Calculated properties

Formula; Space group; Method; Result
MgCd2Te3; No. 9; r2SCAN+rVV10; "unit-cell volume (24 atoms) 820.1 Å³; volume per atom 34.17 Å³"
SiPdGe; P4/nmm; r2SCAN; "unit-cell volume (Z = 2) 98.03 Å³; volume per atom 16.34 Å³"
Sc3Ge2N3O4; I-4m2; r2SCAN; "unit-cell volume 253.7 Å³; number of formula units Z 2; volume per atom 10.57 Å³"
Na2ScO6Cl; No. 148; SOGGA; unit-cell volume (hexagonal axes, Z = 3) 300.3 Å³
Sc5AsTe5; C2/m; PBEsol; "unit-cell volume 553.8 Å³; number of formula units Z 2"
La2ScPd2; No. 127; r2SCAN; "unit-cell volume 251.9 Å³; number of atoms in the cell 10"
Sr2PtRhO6; No. 12; r2SCAN; "unit-cell volume 246.8 Å³; number of formula units Z 2"
ScInTeS5; No. 1; r2SCAN; "unit-cell volume 227.9 Å³; number of atoms in the cell 8"
ScNbSe2Te2; No. 187; r2SCAN+D3(BJ); "unit-cell volume 155.3 Å³; number of formula units Z 1"
Zr8Rh3Ag; P4/mmm; r2SCAN; unit-cell volume (Z = 1) 237.7 Å³
NaAgZnCdIn2S6; No. 6; PET-MAD-S 1.6 (machine-learned potential); "unit-cell volume (12 atoms) 293.6 Å³; volume per atom 24.47 Å³"
TaRh2; No. 63; PBEsol; "unit-cell volume (Z = 4) 177.1 Å³; volume per atom 14.76 Å³"
zinc metasilicate; No. 155; SevenNet-l3i5 (machine-learned potential); unit-cell volume (hexagonal axes, Z = 6) 276.5 Å³
MgNbRuNi; No. 216; LAK; unit-cell volume (Z = 4) 242.1 Å³
TaNiTe2; No. 53; r2SCAN+rVV10; "unit-cell volume 362.4 Å³; number of formula units Z 4; volume per atom 22.65 Å³"
Mg4SSe3; No. 121; PET-OMAD-S+D3(BJ) (machine-learned potential); "unit-cell volume 390.1 Å³; number of formula units Z 2"
CaLaMg4; No. 44; r2SCAN; "unit-cell volume 358.0 Å³; number of formula units Z 2"
HgSnAs2; No. 122; r2SCAN+rVV10; unit-cell volume (16 atoms) 449.6 Å³
TiVO3; No. 148; r2SCAN+rVV10; unit-cell volume (hexagonal axes, Z = 6) 306.0 Å³
PbMgHg2F8; No. 10; r2SCAN; "unit-cell volume 173.9 Å³; number of formula units Z 1"
Mg3Cd3SeTe5; P3m1; PBEsol; "unit-cell volume 392.6 Å³; number of formula units Z 1; volume per atom 32.71 Å³"
La4AuGa; No. 123; WC; "unit-cell volume (Z = 1) 169.2 Å³; volume per atom 28.20 Å³"
tetragonal lead titanium oxide; -; PET-OMat-S (machine-learned potential); unit-cell volume (Z = 1) 70.17 Å³
CoAg2Al2; No. 69; r2SCAN; "unit-cell volume 310.2 Å³; number of formula units Z 4; volume per atom 15.51 Å³"
Li2TaNbO6; No. 146; PBE; "unit-cell volume (hexagonal axes) 325.5 Å³; number of formula units Z 3"
RhSi; Pnma; r2SCAN+rVV10; unit-cell volume (Z = 4) 108.5 Å³
HfPdSi2; Pmma; SevenNet-l3i5 (machine-learned potential); unit-cell volume (Z = 2) 132.4 Å³
Sb4AlN3As2; Cm; r2SCAN; unit-cell volume (Z = 2) 427.1 Å³
TaNbC; No. 156; r2SCAN; unit-cell volume (9 atoms) 125.8 Å³
Mg2Cd2STe3; Pmm2; rVV10+SOC; "unit-cell volume 258.2 Å³; number of atoms in the cell 8"
Hf2WC3; No. 166; r2SCAN; unit-cell volume (hexagonal axes, Z = 6) 418.7 Å³
Ba2TiSnO6; No. 225; r2SCAN; "unit-cell volume (Z = 4) 537.0 Å³; volume per atom 13.43 Å³"